## LaGdO2 in R-3m, #166
HSE06 results
remark: the magnetic order is undecided
net magnetic moment: 0.00 μB/formula unit